First-principles data

In$_2$La$_3$ [No. 71], -1.2% biaxial strain in the (010) plane by DFT (PBEsol) => calculated bandgap energy 0.00 eV
MnZr$_3$Hf$_3$Te$_2$ [No. 189] by r2SCAN meta-GGA => μ_Zr -0.11 μ_B, μ_Mn 2.57 μ_B
tetragonal ZrO$_2$(101) with a fcc Cu(110) overlayer, lattice match 2 by r2SCAN+rVV10 (remark: this method failed a lab check: work of separation) => separation work 1.08 J/m^2
ZnAuPtNb [No. 99] by r2SCAN meta-GGA => average Bader charge of Nb 1.14 e, average Bader charge of Pt -0.94 e, average Bader charge of Au -0.75 e, average Bader charge of Zn 0.55 e
Rh$_3$CoY$_4$ [No. 123] by r2SCAN meta-GGA => bulk modulus B$_0$ 104 GPa
AuRb$_3$Cs$_2$P$_2$ [No. 194] by r2SCAN+rVV10 => m$_e$* (∥ ab) 0.38 m_e, c-axis electron effective mass 0.36 m_e
Y$_2$CTe [No. 194] by HSE06 hybrid DFT => volume per atom 22.2 Å3/atom
chalcopyrite CuBSe$_2$ [No. 122], -4.5% biaxial strain in the (100) plane, other dimensions held by PET-OMat-S (machine-learned potential) => lowest zone-centre optic mode frequency (negative when imaginary) 47.01 cm-1
Zn$_3$AuTi$_2$ [No. 69] by r2SCAN meta-GGA => resistivity–mean free path product along the worst axis 51.9 ×10⁻¹⁶ Ω m²
GaNiSrBa [No. 160] by r2SCAN+rVV10 => minimum Ni–Ga interatomic distance 2.47 Å, minimum Sr–Ga interatomic distance 3.20 Å, minimum Ba–Ni interatomic distance 3.30 Å
aluminum chloride (AlCl3), freestanding sheet by r2SCAN meta-GGA => unit cell dimension a 5.962 Å, out-of-plane distance between the outermost atoms 2.653 Å
BiGa$_8$Sb$_7$ [No. 216] by r2SCAN+rVV10 => G 34 GPa, elastic modulus (E) 83 GPa
Cu$_2$Ba$_2$S$_3$ [No. 12] by r2SCAN+rVV10 => calculated bandgap energy 0.65 eV
La$_3$Sc$_2$Ga$_3$O$_{12}$ (lanthanum scandium gallium garnet) [No. 230] by HSE06, on the structure from r2SCAN, of the electrons alone, at long wavelengths => index of refraction calculated with HSE06 1.942, birefringence at the HSE06 level 0.000
K2FePu3O12 [C2/m] by r2SCAN meta-GGA => net spin moment 0.56 μB per atom
orthorhombic calcium titanium trioxide by HSE06 hybrid DFT => calculated bandgap energy 3.92 eV; vs measured: band gap = 3.62 eV
Tb$_3$WO$_9$B [No. 173] by r2SCAN meta-GGA => elastic tensor component C$_{11}$ 235 GPa, elastic tensor component C$_{12}$ 96.2 GPa, elastic tensor component C$_{13}$ 90.2 GPa, elastic tensor component C$_{33}$ 250 GPa, elastic tensor component C$_{44}$ 60.7 GPa
Li4Ba2SrAs4 [Immm] by r2SCAN meta-GGA => elastic tensor component C$_{11}$ 90.7 GPa, elastic tensor component C$_{12}$ 25.2 GPa, elastic tensor component C$_{13}$ 27.6 GPa, elastic tensor component C$_{22}$ 69.3 GPa, elastic tensor component C$_{23}$ 13.5 GPa, elastic tensor component C$_{33}$ 89.2 GPa
Al$_2$GaP$_3$ [No. 71] by WC (remark: doubtful: it includes the strain energy of another functional's geometry) => heat of formation -0.27 eV/atom
cubic VSrO$_3$, double counting: following, bands: pbesol, kelvin: 600 by PBEsol+DMFT at 600 K => magnetic-ion character at the poorer band edge in DMFT, set to 0 if gapless or if a wide band determines the gap 0.00 %, DMFT quasiparticle weight Z 0.61
HgAg$_2$GeS$_4$ [No. 121], (105) surface by r2SCAN meta-GGA => surface energy σ 0.39 J/m^2
Ba1 Fe2 N6 Sr1 [Fm-3m] by HSE06 hybrid DFT (remark: doubtful: it includes the strain energy of another functional's geometry) => heat of formation 0.59 eV/atom
C21H13CdNO4 [P-1, triclinic] by HSE06 hybrid DFT => calculated bandgap energy 3.54 eV
Hf$_5$S$_4$Se$_6$ [No. 12] by rev-vdW-DF2 => volume per atom 23.8 Å3/atom